With r2SCAN, we obtain for Pb3Cd3SSe5 (P3m1) a cell volume (Z = 1) of 396.0 Å³ and a volume per atom of 33.00 Å³. With SevenNet-0 (machine-learned potential), we obtain for Ti3MoGa2 (Cmmm) a cell volume (Z = 2) of 192.5 Å³ and a volume per atom of 16.04 Å³. Calculations on calcium fluosilicate (CaSiF6) (R-3) with r2SCAN yield a cell volume (hexagonal axes) of 324.2 Å³ and a number of formula units Z of 3. With PBEsol, we obtain for NiCoGe (I4mm) a cell volume (6 atoms) of 67.86 Å³. With r2SCAN, we obtain for La3NiIr2Zn3 (P-62m) a cell volume (Z = 1) of 184.6 Å³ and a volume per atom of 20.51 Å³. With r²SCAN+rVV10, we obtain for Ba5Ta4S15 (C2/m) a cell volume of 2331 Å³, a number of atoms in the cell of 96 and a volume per atom of 24.28 Å³. Calculations on Si3GeC4 (P-43m) with MACE-MPA-0+D3(BJ) (machine-learned potential) yield a cell volume (8 atoms) of 85.75 Å³. With r2SCAN, we obtain for CsLi3Ta4O12 (Im-3) a cell volume (40 atoms) of 463.5 Å³. With r²SCAN+U, we obtain for KNiCrF6 (Imma) a cell volume of 528.8 Å³ and a number of atoms in the cell of 36. Calculations on YCd4PO4 (P4/mmm) with LDA yield a cell volume of 158.1 Å³, a number of formula units Z of 1 and a volume per atom of 15.81 Å³. Calculations on V11Mo (Immm) with PBEsol yield a cell volume (Z = 2) of 315.1 Å³. With r2SCAN, we obtain for LiMg2Pt5 (I4/mmm) a cell volume (16 atoms) of 238.4 Å³. Calculations on TiPdGe (P63/mmc) with r2SCAN yield a cell volume of 91.59 Å³ and a number of atoms in the cell of 6. Calculations on GaAl2P3 (P3m1) with PBE yield a cell volume (Z = 1) of 126.3 Å³ and a volume per atom of 21.06 Å³. With r2SCAN, we obtain for La2Ir3CuSn4 (P-4m2) a cell volume of 220.2 Å³, a number of atoms in the cell of 10 and a volume per atom of 22.02 Å³. With HSE06, we obtain for CdZn3S4 (R3m) a cell volume (hexagonal axes) of 510.9 Å³, a number of formula units Z of 3 and a volume per atom of 21.29 Å³. Calculations on Li2Co2(SO4)3 (Pbcn) with r²SCAN+U yield a cell volume of 917.3 Å³ and a number of formula units Z of 4. Calculations on Mg3WAs3 (Cmcm) with HSE06 yield a cell volume (28 atoms) of 557.0 Å³. Calculations on PtCo2NiGe2 (Pmm2) with HSE06 (remark: doubtful: the cell isn't fully relaxed) yield a cell volume (6 atoms) of 81.54 Å³ and a volume per atom of 13.59 Å³. Calculations on La5As4P (R-3m) with SevenNet-l3i5 (machine-learned potential) yield a cell volume (hexagonal axes) of 876.7 Å³ and a number of formula units Z of 3. With rVV10, we obtain for InBr2Cl (C2) a cell volume (Z = 4) of 482.0 Å³. Calculations on CdS (P63/mmc) with PBEsol yield a cell volume (Z = 2) of 79.73 Å³. With PET-MAD-S 1.6 (machine-learned potential), we obtain for Ti3VCN3 (P4mm) a cell volume of 75.96 Å³ and a number of atoms in the cell of 8. With SevenNet-0 (machine-learned potential), we obtain for WMoRuO9 (P4mm) a cell volume of 171.1 Å³ and a number of atoms in the cell of 12. With r2SCAN, we obtain for CaLaRu2Sn2 (P4mm) a cell volume of 147.1 Å³ and a number of atoms in the cell of 6. With SevenNet-l3i5 (machine-learned potential), we obtain for antiperovskite Mn3PdN (remark: not the ground state) a cell volume (Z = 1) of 61.24 Å³. Calculations on ScZr4Se8 (R-3m) with r2SCAN yield a cell volume (hexagonal axes, Z = 3) of 942.6 Å³. Calculations on BaAg4Al6 (P-6m2) with r2SCAN yield a cell volume of 212.9 Å³, a number of atoms in the cell of 11 and a volume per atom of 19.35 Å³. Calculations on CsH3Cu2S2O10 (C2/m) with r2SCAN yield a cell volume (36 atoms) of 451.7 Å³ and a volume per atom of 12.55 Å³. Calculations on Ru2WO6 (P42/mnm) with HSE06 yield a cell volume (18 atoms) of 192.8 Å³. Calculations on NaSrNi2F7 (Imma) with PBE+U yield a cell volume of 591.8 Å³ and a number of atoms in the cell of 44. With LAK, we obtain for Rb5NaSOTe (P4mm) a cell volume of 382.7 Å³ and a number of formula units Z of 1.